DFT results

r2SCAN+U shifted to the HSE06 gap gives Li2Cr(AsO4)(CO3) (P21/m) a b-axis refractive index at 589 nm of 1.67, a refractive index nearly perpendicular to (100) at a wavelength of 589 nm of 1.72 and a refractive index at 5° from [001] at a wavelength of 589 nm of 1.79.
r2SCAN predicts that SrBeSi5 (Cmc21) has a bulk elastic modulus of 80 GPa.
r2SCAN+rVV10 gives triclinic C8H9BO5 (P-1, #2) a convex hull distance ΔE_hull of 217 meV atom⁻¹, an atomization energy per atom of 5.08 eV/atom and a crystal density of 1.59 g cm⁻³.
r2SCAN+rVV10 with HSE06 band edges gives a V_Al center in defect chalcopyrite CdAl2Te4 (crystallographic site 2b, atomic coordinates (0, 0, 0.5)) (remark: further charges may be stable) a (0/−) defect level above the top of the valence band of 0.56 eV, a (0/−) defect level below the bottom of the conduction band of 2.01 eV, a (2−/3−) defect level above the top of the valence band of 1.75 eV and a (2−/3−) defect level below the bottom of the conduction band of 0.83 eV.
r2SCAN+rVV10 predicts that tin-119 Mössbauer spectra of trigonal mercury protactinium tin iodide HgPaSnI6 (P-31c, #163) has a δ(Sn) relative to CaSnO3 or SnO2 of 3.97 mm/s, a QS(Sn) of 0.11 mm/s, an electric field gradient (EFG) V_zz at tin nuclei of -1.31 ×10²¹ V/m² and an EFG asymmetry parameter η at the Sn site of 0.00.
r2SCAN predicts that cubic copper zinc oxide Cu2ZnO4 (Fd-3m, #227) has a bulk/shear modulus ratio of 2.65, a v_l of 6.80 km s⁻¹, a transverse wave speed c_T of 3.40 km s⁻¹, an average sound speed v_avg of 3.82 km s⁻¹, a Debye temperature of 526 K and a theoretical minimum κ_L of 1.6 W m-1 K-1.
r2SCAN+rVV10 gives Ta(110)/ZrO2(001) (tetragonal zirconia structure) (remark: this method failed a lab check: a work of adhesion's change between two substrates) a work of separation of 2.72 J/m², a W_adh (upper limit 2 × metal surface energy) of 2.72 J/m² and an equilibrium contact angle of 93 degrees.
r2SCAN+rVV10 gives trigonal F1 P1 Si1 (P3m1, #156) a modulus of rigidity (G) of 22.5 GPa, an E of 54.8 GPa, a Poisson's ratio (μ) of 0.22, a crystal density of 2.26 g cm⁻³, an inverse volume compressibility of 20.6 GPa and a universal anisotropy index A^U of 9.5.
r2SCAN+rVV10 gives Sr2ZnBiP (P21/m) a single-crystal elastic constant C11 of 55.8 GPa, a single-crystal elastic constant C12 of 20.5 GPa, a single-crystal elastic constant C13 of 22.0 GPa, a single-crystal elastic constant C22 of 95.7 GPa, a single-crystal elastic constant C23 of 21.5 GPa and a single-crystal elastic constant C33 of 58.1 GPa.
OFR2 gives orthorhombic ordered Cd0.5Hg0.25Zn0.25Se (Pmm2, #25) a hole effective mass (harmonic mean over directions) of 0.130 m0.
r2SCAN+rVV10 predicts that a-Ta-Al-Zr-Hf-O (cation ratio Ta:Al:Zr:Hf = 43:23:18:16) (remark: a learned potential made the glass; this method failed its lab check; its conductivities tend to be low) has a thermal conductivity at 100 K from Allen-Feldman theory of 0.356 W m-1 K-1, a thermal conductivity at 150 K from Allen-Feldman theory of 0.498 W m-1 K-1, a thermal conductivity at 200 K from Allen-Feldman theory of 0.607 W m-1 K-1, a thermal conductivity at 250 K from Allen-Feldman theory of 0.689 W m-1 K-1, a thermal conductivity at 400 K from Allen-Feldman theory of 0.828 W m-1 K-1 and a thermal conductivity at 500 K from Allen-Feldman theory of 0.874 W m-1 K-1.
r2SCAN+rVV10 predicts that monoclinic Cs2 Se1 Te2 V1 (C2/m, #12) has a density of states effective mass for electrons of 2.7 m0, a conduction band effective density of states N_c at room temperature of 1.1e+20 cm⁻³, a ΔE to next CB (same spin) of 0.03 eV, an effective mass (holes) of 8.3 m0, a hole density-of-states effective mass of 8.6 m0 and a N_v at room temperature of 6.4e+20 cm⁻³.
r2SCAN predicts that tetragonal TaIr intermetallic (I4_1/amd, #141) has a computed band gap of 0.0 eV.
SevenNet-l3i5 (machine-learned potential) predicts that orthorhombic ordered Cs0.5Rb1.5NiO2 (Amm2, #38) has a lowest zone-center optical phonon frequency (negative if imaginary) of 31.22 1/cm.
PET-MAD-S 1.6 (machine-learned potential) gives tetragonal Ge1 Mg1 S4 Tl2 (I-42m, #121) a ΔE_f of -0.8 eV/atom.
r2SCAN+U predicts that ZnNiP4O12 (C2/c) has a net magnetization of 0.0 Bohr magnetons per atom.
r2SCAN+rVV10 gives V4SiTe4 (Pbam) a V RMS displacement per axis at 298 K of 0.085 Å, a Si RMS displacement per axis at 298 K of 0.077 Å and a Te RMS displacement per axis at 298 K of 0.102 Å.
r2SCAN gives monoclinic ordered Cs0.5K0.5C4N3 (Cm, #8) a relative permittivity ε_r (electronic contribution, averaged over directions) of 2.257 and a static refractive index n(0) averaged over directions of 1.502.
r2SCAN+rVV10 predicts that triclinic copper tantalum sulfide CuTa4S8 (P-1, #2) has an electric field gradient (EFG) V_zz at copper nuclei of -2.55 ×10²¹ V/m², an EFG asymmetry parameter η at the Cu site of 0.21, an abs(C_Q) for Cu of 13.6 MHz and a highest Cu NQR frequency of 6.84 MHz.
r2SCAN+rVV10 gives Pb(111)/B-terminated HfB2(0001) (aluminium diboride type) a work of separation of 2.17 J/m², a W_adh (upper limit 2 × metal surface energy) of 0.93 J/m², an equilibrium contact angle of 0 degrees and an interface distance d_int of 2.37 Å.
HSE06 gives O vacancy in MgZn2O3 (Imm2) (site 4d at 0 0.17 0.75) (remark: further charges may be stable) a (2+/+) defect level above the top of the valence band of 1.73 eV, a (2+/+) defect level below the bottom of the conduction band of 1.48 eV, a (+/0) defect level above the top of the valence band of 1.74 eV and a (+/0) defect level below the bottom of the conduction band of 1.47 eV.
r2SCAN gives cubic silver gallium chromium selenide AgGaCr4Se8 (F-43m, #216) (at 600 kelvin) an upper cut-off frequency enclosing 50% of the integrated spectral thermal conductivity κ(ω) of 33 1/cm and an upper cut-off frequency enclosing 90% of the integrated spectral thermal conductivity κ(ω) of 109 1/cm.
r2SCAN gives orthorhombic cesium magnesium zinc phosphide CsMg3ZnP3 (Pmm2, #25) an electric field gradient (EFG) V_zz at cesium nuclei of -2.44 ×10²¹ V/m², an EFG asymmetry parameter η at the Cs site of 0.67, an abs(C_Q) for Cs of 0.203 MHz, a highest Cs NQR frequency of 0.041 MHz, an electric field gradient (EFG) V_zz at zinc nuclei of -8.72 ×10²¹ V/m² and an EFG asymmetry parameter η at the Zn site of 0.20.
r2SCAN predicts that orthorhombic strontium ruthenium oxide SrRuO3 (Pnma, #62) has a vibrational free energy at 50 K of 57 meV atom⁻¹, a vibrational free energy at 100 K of 55 meV atom⁻¹, a vibrational free energy at 200 K of 45 meV atom⁻¹, a vibrational free energy at 298 K of 26 meV atom⁻¹, a vibrational free energy at 600 K of -69 meV atom⁻¹ and a vibrational free energy at 1000 K of -252 meV atom⁻¹.